Calculations on thallium plutonium titanium sulfide (Tl4Pu3TiS8) (R-3m) with r²SCAN+rVV10 yield an E_hull of 38 meV atom⁻¹, a cohesion energy of 4.54 eV per atom, a ρ_calc of 7.58 g cm⁻³ and a formation energy per atom including spin-orbit coupling of -1.360 eV per atom. Calculations on titanium tin fluoride (TiSnF6) (Fm-3m) with HSE06 hybrid DFT yield a theoretical Eg^dir of 3.92 eV, a theoretical electronic band gap Eg with SOC included of 3.91 eV and a theoretical lowest direct bandgap including spin-orbit interaction of 3.91 eV. Calculations on AgVTeO5 (P21/c) with r2SCAN meta-GGA yield a number of electrons in occupied 5p states per Te atom of 1.8, a band center ε_5p − E_VBM of occupied Te states of -4.99 eV, a number of electrons in occupied 2p states per O atom of 4.9 and a band center ε_2p − E_VBM of occupied O states of -3.23 eV. With r2SCAN meta-GGA, we obtain for amorphous In48Sn34Si18 oxide (remark: a learned potential made the glass) a low-frequency dielectric constant of 13.054. Calculations on Sb2B4O5F8 (P1) with r²SCAN+rVV10 yield an E_f of -2.6 eV per atom. With r2SCAN meta-GGA, we obtain for B2 TcTi an absorption cross section per unit volume of a small sphere in water from 400 to 700 nm of 9.0 μm²/μm³ and an absorption cross section per unit volume of a small sphere in water from 700 to 1350 nm of 6.5 μm²/μm³. With r2SCAN meta-GGA, we obtain for HfNi7 intermetallic (Fm-3m) a reflectance dip wavelength of 430 nm and a reflectivity at the dip of 50 %. With r2SCAN meta-GGA, we obtain for La2PtAu2 intermetallic (C2/m) an elastic shear modulus of 20.9 GPa, a Young's modulus (Y) of 56.8 GPa, a Poisson ratio of 0.36, a ρ_calc of 11.4 g cm⁻³, a hydrostatic bulk modulus of 61.1 GPa and a universal elastic anisotropy (AU) of 1.3. With r2SCAN meta-GGA, we obtain for thulium niobate (C2/c) a hole effective mass at 20° from the a* axis of 1.3 m0, a valence-band hole effective mass at an angle of 20° to c of 2.5 m0 and an effective hole mass parallel to b of 8.3 m0. With r²SCAN+U, we obtain for scandium tungsten oxide (ScWO4) (Cmmm) (at 600 K) a frequency below which phonons contribute 50% of κL of 96 cm-1 and a frequency below which phonons contribute 90% of κL of 280 cm-1. Calculations on calcium manganese rhodium oxide (Ca2MnRhO6) (C2/m) with r²SCAN+U yield a partial DOS of Ca 3d states at EF per eV and Ca atom of 0.038, a partial DOS of Mn 3d states at EF per eV and Mn atom of 0.059, a partial DOS of Rh 4d states at EF per eV and Rh atom of 1.80 and a partial DOS of O 2p states at EF per eV and O atom of 0.28. Calculations on a Si substitutional on As in zircon-type yttrium arsenate (I41/amd) with r²SCAN with HSE06 band edges (remark: further charges may be stable) yield an E_ZPL (electron capture, initial charge 0) of 4.29 eV, a Franck–Condon relaxation energy on electron trapping by the 0 charge state of 1.24 eV, a mean phonon energy of the q → q − 1 electron-capture transition with q = 0 of 65 meV, a lower limit of the Huang-Rhys parameter for electron capture at q = 0 of 19.2, a classical electron capture barrier ΔEb (initial charge 0) of 1.87 eV and a peak emission energy Eem for electron capture at charge 0 (if radiative) of 3.05 eV. Calculations on barium copper osmium oxide (Ba2CuOsO6) (I4/mmm) with r2SCAN meta-GGA yield a saturation magnetisation μ_0M_s of 0.22 T and a spin polarisation at the Fermi level of 71 %. Calculations on ScCo2Ga4 intermetallic (R-3m) with MACE-MPA-0 (machine-learned potential) yield a bulk modulus B of 107 GPa. Calculations on Ti2Tl intermetallic (I4/mmm) with optB88-vdW yield a theoretical bandgap of 0.0 eV. Calculations on the neutral H interstitial in Ca3Ag2Zn intermetallic (Cmmm) (24-atom cell) with r2SCAN meta-GGA yield a maximum host-atom displacement Δr_max of 0.140 Å. Calculations on zirconium vanadium silicide (ZrVSi) (P4/nmm) with r2SCAN meta-GGA yield a ⟨V_Bader⟩(Zr) of 15.3 Å³, a ⟨V_Bader⟩(V) of 12.1 Å³ and a ⟨V_Bader⟩(Si) of 21.5 Å³. Calculations on bismuth vanadium oxide (BiV5O10) (C2/m) with r²SCAN+U yield a mean atoms-in-molecules (AIM) charge on Bi of 1.41 e, a mean atoms-in-molecules (AIM) charge on V of 2.11 e and a mean atoms-in-molecules (AIM) charge on O of -1.20 e. With DFT (PBEsol), we obtain for manganese carbodiimide (R-3m) a largest local magnetic moment (spin contribution) of 4.087 μB. With r²SCAN with HSE06 band edges, we obtain for interstitial Rb in RbMoO3(IO3) (Pna21) (in equilibrium with the phases into which the crystal would decompose) (remark: further charges may be stable) a defect formation energy ΔHD,q (q = 0, EF = EV) of 2.88 eV. With HSE06 hybrid DFT, we obtain for Sb3AsO6 (P21) an average volume per atom of 21 Å³/atom. With r2SCAN meta-GGA, we obtain for a neutral Cd vacancy in Ag2CdGeS4 (Pmn21) (Cd-rich) a defect formation enthalpy ΔHf of 3.0 eV. Calculations on MgTiN2 (R-3m) with HSE06 + spin-orbit coupling yield an undoped Seebeck coefficient at 900 K in the density-of-states scattering model of -15 uV/K. With DFT-LDA, we obtain for hafnium molybdenum boride (HfMoB2) (Amm2) an E_f of -0.8 eV per atom.